Calculated properties

At the PBEsol+DMFT level, a (112̄0)-oriented RuCo₃ surface (P6̄m2, #187) (film thickness 3.8 Å) shows a γ of 134.88 mJ/(mol K²).
At the r2SCAN, quasi-harmonic to first order, at constant pressure, with the electrons' part, if any level, Ca₂Hf₇O₁₆ (R3̄, #148) shows a C_P (r²SCAN, T = 300 K) of 490 J/(mol K).
At the r²SCAN level, Hf2ZrRh3 (P4/mmm) shows a ΔE_hull of 74 meV/atom, a crystal binding energy relative to isolated atoms of 6.65 eV per atom, a density of states at the Fermi level of 0.81 per eV per atom, a bare linear specific-heat coefficient γ_b of 11.46 mJ/(mol K²), a ρ_calc of 12.02 g/cc and a spin-orbit-corrected formation energy per atom of -0.866 eV per atom.
According to PBEsol+DMFT, Mg₂NbO₃ (C2/m, #12) has a γ of 2.910 mJ/(mol K²).
At the r2SCAN+U level, Ni₂MnRhO₆ (R3, #146) shows a ΔE_hull of 87 meV/atom, a density of states at the Fermi level of 0.42 per eV per atom, a bare linear specific-heat coefficient γ_b of 9.8 mJ/(mol K²) and a ρ_calc of 6.31 g/cc.
At the PBEsol+DMFT level, a (001)-oriented Ti₂W₂C₃ surface (C2/m, #12) (film thickness 5.1 Å) shows a γ of 12.971 mJ/(mol K²).
At the r²SCAN level, V₂Al₅ (P4/mbm, #127) shows a ΔE_hull of 78 meV/atom, a crystal binding energy relative to isolated atoms of 4.15 eV per atom, a density of states at the Fermi level of 0.30 per eV per atom, a bare linear specific-heat coefficient γ_b of 4.90 mJ/(mol K²) and a ρ_calc of 3.50 g/cc.
At the r2SCAN+rVV10 level, PuBr₂ (P3̄m1, #164) shows a ΔE_hull of 37 meV/atom, a crystal binding energy relative to isolated atoms of 4.00 eV per atom, a density of states at the Fermi level of 0.41 per eV per atom, a bare linear specific-heat coefficient γ_b of 2.88 mJ/(mol K²), a ρ_calc of 7.35 g/cc and a spin-orbit-corrected formation energy per atom of -1.722 eV per atom.
At the PBEsol+DMFT at 600 K with a fixed double counting level, Fe₂B₃ (P2₁/m, #11) (double counting: fixed, bands: pbesol, kelvin: 600) shows a percentage of magnetic-ion-derived states at the poorer edge of the DMFT gap E_g, reported as 0 if E_g is zero or set by a wide band of 0.00 % and an electronic heat capacity coefficient by DMFT of 34.5 mJ/(mol K²).
At the PBEsol+DMFT level, NbMn8Co3 (P3m1) shows a γ of 96.66 mJ/(mol K²).
According to r²SCAN, ScPd₂Au (Pmmn, #59) has a ΔE_hull of 54 meV/atom, a crystal binding energy relative to isolated atoms of 4.72 eV per atom, a density of states at the Fermi level of 0.39 per eV per atom, a bare linear specific-heat coefficient γ_b of 3.64 mJ/(mol K²), a ρ_calc of 11.45 g/cc and a spin-orbit-corrected formation energy per atom of -0.818 eV per atom.
According to r2SCAN, quasi-harmonic to first order, at constant pressure, with the electrons' part, if any, CrGeO₄ (Cmmm, #65) has a C_P (r²SCAN, T = 300 K) of 107.4 J/(mol K).